Calculated properties

Within r²SCAN shifted to the HSE06 gap, TlPdGaF6 (thallium palladium gallium fluoride) (P312, trigonal) is found to have a n_∞ of 1.59, an ε_∞ of 2.53, a real refractive index (589 nm) of 1.62, a long-wavelength birefringence of 0.025, a birefringence at 589 nm of 0.027 and an Abbe coefficient of 35.